Simulation summary

* InS (space group R3m): PBE+D4 volume of the unit cell (hexagonal axes) 313.0 Å³, number of formula units Z 6
* ordered Zr2In0.5Ga0.5 (space group C2/m, No. 12): SevenNet-0 (machine-learned potential) (remark: doubtful: it relaxed to a cell whose proportions differ from the given one's by over 8%) cell volume V (12 atoms) 261.1 Å³, volume per atom 21.76 Å³